Calculated properties

| formula | space group | case | method | redness minus yellowness (a* − b*) |
|---|---|---|---|---|
| BiFeO | P2/c | - | r2SCAN+rVV10 | -3.2 |
| GeNi3S | Pmc21 | - | r2SCAN+rVV10 | -3.4 |
| Bi2SiZn | P-4m2 | - | r2SCAN+rVV10 | 7.7 |
| AuMg2PtSbSn | R3m | wavelength: 633, thickness: 10 | PBEsol | 22 |